## MnP-type MoAs
r2SCAN, at 300 K with vibrations results
V(300 K) from r2SCAN with phonon contributions: 16.41 Å^3/atom

## HfIrGe (Pnma, #62)
r2SCAN, at 300 K with vibrations results
V(300 K) from r2SCAN with phonon contributions: 16.58 Å^3/atom

## PbSnSe2 (R-3m, #166)
r2SCAN+rVV10, at 300 K with vibrations results
V(300 K) from r2SCAN with phonon contributions: 28.58 Å^3/atom